DFT results

r2SCAN gives La2AgIn2 (C2/m) a second-order elastic constant C46 of 1.6 GPa. PBEsol gives AgRhPdZn (F-43m) a lowest Γ-point phonon frequency excluding acoustic modes (imaginary reported as negative) of 146.6 1/cm. r²SCAN+rVV10 predicts that a LaCd(110)/cubic LaAlO3(110) junction has a shortest nearest-neighbour distance across the interface of 2.52 Å and a dipole potential step across the interface of 0.23 eV. HSE06 gives Heusler Co2MnGa (+2% biaxial strain in (111), no Poisson relaxation) an electronic density of states near the Fermi level (within about 0.2 eV) of 0.244 states/eV per atom, a degree of spin polarisation around EF of 2.21 % and a largest atomic spin magnetic moment of 4.055 μ_B. When unstrained Co2MnGa (L21, Fm-3m) is measured, the ordered moment is 3 μB (for Mn). r2SCAN predicts that Cs2RbSbF6 (R3) has an average volume per atom of 22.2 Å^3/atom. r²SCAN+rVV10 gives a neutral Te monovacancy (V_{Te}) in Ba6Te5 (C2/m) (4h site at (0, 0.17, 0.5), Te-rich conditions) a formation energy of 4.39 eV. PBEsol predicts that a Lu substitutional on Ti (Lu_{Ti}) in cubic titanium carbide (1/16 substitution) has a unit cell dimension a of 4.325 Å, a doped-site bond distance d_avg, averaged over the 6 nearest neighbours of 2.236 Å and a per-atom volume change ΔV/V0 of 2.257 %. HSE06 gives Cs4PaU3O12 (Im-3m) a size of the largest magnetic moment inside any uranium atomic sphere of 0.92 μ_B. r²SCAN+U gives NiFe2(PO4)2 (P21) an average Bader charge of Ni of 1.43 e, an average Bader charge of Fe of 1.53 e, an average Bader charge of P of 3.86 e and an average Bader charge of O of -1.53 e. HSE06 + spin-orbit coupling gives holes in beta-barium metaphosphate (remark: The holes are so heavy that they may hop rather than move in bands, which the calculation assumes) a Seebeck coefficient at 300 K and a carrier concentration of 1e+18 cm⁻³ of 739 μV K⁻¹, a Seebeck coefficient at 300 K and a carrier concentration of 1e+19 cm⁻³ of 541 μV K⁻¹, a Seebeck coefficient at 300 K and a carrier concentration of 1e+20 cm⁻³ of 344 μV K⁻¹ and a Seebeck coefficient at 300 K and a carrier concentration of 1e+21 cm⁻³ of 159 μV K⁻¹. HSE06 gives AgZrCl6 (C2/m) a computed energy band gap of 1.59 eV. HSE06 predicts that the Ge-Mg pair (Ge_{Si}–Mg_{Si}) in β-silicon nitride (remark: the host may rearrange around Ge_Si–Mg_Si(+1)) has a charge-state transition level (0/+1) referenced to the VBM of 0.04 eV and a charge-state transition level (0/+1) under the CBM of 5.74 eV.